Within r2SCAN+rVV10 with HSE06 band edges, H at an interstitial site (H_{i}) in ordered CdTe0.75S0.25 in Pmm2 (under the most favorable growth conditions for the defect) is found to have a formation energy (EF = Eg/2) of 1.40 eV.
La2Pd3GeSi4 in P-4m2 was studied in r2SCAN, where its average Bader volume of La equals 20.9 Å^3, its average Bader volume of Pd equals 20.4 Å^3, its average Bader volume of Ge equals 18.9 Å^3 and its average Bader volume of Si equals 15.9 Å^3.
ordered MgGa0.8Al0.2 in P4/mmm was studied in r2SCAN, where its volume-normalised absorption cross-section of a small spherical particle in water over 400–700 nm equals 6.7 μm²/μm³ and its volume-normalised absorption cross-section of a small spherical particle in water over 700–1350 nm equals 2.7 μm²/μm³.
Within r2SCAN, Sc2CoZn in Cmcm is found to have a saturation magnetic polarisation Js of 0.089 T and a DOS spin polarization at EF of 18 %.
Within r2SCAN+rVV10, PtAu2F8 in P-1 is found to have a formation energy per atom of -1.20 eV/atom.
Within PBEsol, Mg5S3Te2 in Imm2 is found to have an atomic volume of 26.3 Å^3/atom.
Within r2SCAN+rVV10, C24H32N2O4 in P-1 is found to have an average Bader volume of C of 8.7 Å^3, an average Bader volume of H of 6.3 Å^3, an average Bader volume of O of 17.5 Å^3 and an average Bader volume of N of 11.4 Å^3.
Within r2SCAN, ThAs2 in P4/nmm is found to have a density of states at the Fermi level of 0.30 per eV per atom.
Within r2SCAN+rVV10 with HSE06 band edges, a film of cubic titanium carbide (100) on orthorhombic LaOS(201) (remark: this method failed a lab check: a barrier's change between two metals on one substrate) is found to have an n-type SBH of 2.28 eV and a p-type SBH of 0.230 eV.
LaLuV2O8 in I-4m2 was studied in r2SCAN, where its formation energy per atom equals -3.24 eV/atom.
melt-quenched amorphous Co-Ta-C-Mo (11 at.% Ta, 6 at.% C and 5 at.% Mo, balance Co) was studied in r2SCAN (remark: a learned potential made the glass), where its volumetric mass density equals 10.2 g/cc.
EuSbF8 in P21/m was studied in r2SCAN shifted to the HSE06 gap, where its absorption threshold for vertical transitions at α = 1 μm⁻¹ equals 4.64 eV, its theoretical excess of the optical onset over the energy gap equals 0.00 eV, its absorption threshold for vertical transitions at α = 10 μm⁻¹ equals 5.89 eV, its absorption coefficient at 589 nm from direct transitions equals 0.00 per μm and its photovoltaic efficiency limit of a 0.5 μm film from direct optical transitions equals 0.0 %.